Calculated properties

Task: estimate the r2SCAN+D3(BJ) result for H2SO4 (space group C2/c, no. 15) (remark: doubtful).
Answer: unit cell volume (Z = 4) 295.4 Å³